formula & symmetry & theory & r²SCAN bandgap including SOC [eV] \\
\hline
SnCa2S3 & P-3m1, #164 & r2SCAN + SOC & 1.94 \\
AgYSrSe3 & Cmcm, #63 & r2SCAN + SOC & 1.66 \\
C6H6AgN3O4 & P21/c, #14 & r2SCAN + SOC & 3.55 \\
C2H7NO3S & P21/c, #14 & r2SCAN + SOC & 6.64 \\
Rb2Li4BiSb & Pmm2 & r2SCAN + SOC & 0.80 \\
AgAlCl4 & I-4 & r2SCAN + SOC & 4.11 \\
V2CdO2F8 & P-1, #2 & r2SCAN + SOC & 3.64 \\
Pd3Rb2S4 & Fmmm, #69 & r2SCAN + SOC & 1.35 \\
C17H11BCl2F2N2O2 & P-1, #2 & r2SCAN + SOC & 1.74 \\
BaP2 & P21/c, #14 & r2SCAN + SOC & 0.75 \\
CH2O2·HF & Pnma & r2SCAN + SOC & 6.12 \\
AlGaZnSe4 & I-4, #82 & r2SCAN + SOC & 1.94 \\